Calculated properties

| Crystal | Space group | System | Method | Remark | Result |
|---|---|---|---|---|---|
| monoclinic V2Cr4C3P3 | No. 15 | - | DFT-r2SCAN | - | electrons per atom (filled shells, P 3p) 3.6; band centre from the Fermi level (filled shells, P 3p) -4.40 eV |
| Sr2AgPdAu8 | P-6m2 | 2 + 2 superlattice | DFT-r2SCAN | doubtful: differences from other cells or methods may come from unequal k-meshes, smearings or other settings | lattice constant a 5.606 Å; lattice constant c 18.52 Å; mean distance from Pd to its 6 nearest neighbours 2.802 Å; mean distance from Ag to its 6 nearest neighbours 2.838 Å |
| NbSbTe | P4/nmm | - | PET-OMat-S (machine-learned potential) | - | volume 24.2 Å³ per atom |
| hexagonal ScRuSi | - | - | DFT-r2SCAN | - | interband ε2 (0.5 eV) 5.5; interband ε2 (0.75 eV) 6.9; interband ε2 (1 eV) 28; interband ε2 (1.25 eV) 24; interband ε2 (1.5 eV) 23; interband ε2 (2 eV) 24 |
| monoclinic GdPuBr6 | No. 5 | - | r2SCAN+rVV10 | - | net magnetic moment 0.25 μB per atom |
| F-43m AlSb(110) on Pn-3m Cu2O(110) | - | - | r2SCAN+rVV10 with HSE06 band edges | - | valence offset (film less substrate) 0.867 eV; conduction offset (film less substrate) 0.470 eV |
| tetragonal Zr3Cu4Ge6 | No. 139 | - | DFT-r2SCAN | - | field gradient Vzz (Cu) -1.31 ×10²¹ V/m²; field gradient's asymmetry (Cu) 0.45; quadrupole coupling size (Cu) 6.96 MHz; highest NQR line (Cu) 3.59 MHz |
| monoclinic SiBr2Cl | No. 12 | - | r2SCAN+D3(BJ) | without LO-TO splitting | highest zone-center phonon frequency 589 cm⁻¹ |